Crystal  Space group  Case  Functional  Remark  net magnetic moment μ [μB per atom]  measured
Sc8CN3  #166  -  DFT (r2SCAN)  -  0.0  -
Ga2BiP  #122  -  HSE06+D3  -  0.0  -
NaVP2Se6  #5  -  r2SCAN+rVV10  -  0.2  -
LiCa2RuO6  #87  +0.8% uniaxial strain along [110]  DFT-PBEsol  -  0.1  -
Mn3Al2Si3O12  Ia-3d  -  DFT (r2SCAN)  in its own antiferromagnetic order  0.0  -
CsUZrTe5  #51  -  r2SCAN+rVV10  -  0.0  -
HfVBr6  P-31m  -  r2SCAN+U+rVV10  -  0.0  -
ZrNi12  I4/mmm  -  DFT (r2SCAN)  -  0.5  -
Mo4Rh8Co3Ni  #8  -  DFT-PBEsol  -  0.1  -
W2OsRh3  #13  -  DFT (r2SCAN)  -  0.0  -
NbV2Au2  #139  -  DFT (r2SCAN)  -  0.0  -
Sc2Hf2Ag  #139  -  DFT (r2SCAN)  -  0.3  -
TiVAl6  #123  -  DFT (r2SCAN)  -  0.3  -
CuMoO3  P-6m2  -  DFT (r2SCAN)  -  0.0  -
Fe5Cu2Ni  #166  on the lattice of Ru5Cu2Ni  DFT (r2SCAN)  -  2.0  -
Ti5Mn4  #139  -  DFT-PBEsol  the magnetic order is undecided  0.0  -
GdB3O6  #2  -  hybrid DFT (HSE06)  the magnetic order is undecided  0.0  -
Hf8Ti24CuC20S16  #156  -  DFT (r2SCAN)  -  0.0  -
CaSi7N10  #7  -  hybrid DFT (HSE06)  -  0.0  -
orthorhombic LaFeO3  #62  -  HSEsol  in its own antiferromagnetic order  0.0  saturation moment per atom = 0.0088 μB (orthorhombic perovskite, single crystal, in a saturating field, weak ferromagnetic moment of canted antiferromagnet, bulk)
B2 LuPd  -  -  optB88-vdW  -  0.0  -
tetragonal FeTe  #129  -  rVV10  in its own antiferromagnetic order  0.0  -
FeAl2S4  I-4  -  DFT (r2SCAN)  -  0.0  -
RbReF6  #166  -  DFT (r2SCAN)  -  0.2  -
AlVO4  #12  -  r2SCANh  -  0.0  -
LiV(HAsO4)(AsO4)  #7  -  r2SCAN+U  -  0.1  -
CsAgVBr6  #5  -  r2SCAN+U+rVV10  -  0.0  -
LiMnVO4  #63  -  DFT (r2SCAN)  -  0.0  -
Y4BSe3  #166  -  DFT (r2SCAN)  the magnetic order is undecided  0.0  -
Y3Co7Pt2  #166  -  DFT (r2SCAN)  -  0.8  -
Ni3In  #221  spins ferromagnetic  TM  -  0.2  -
Pb3(PO4)2  #143  -  r2SCANh  -  0.0  -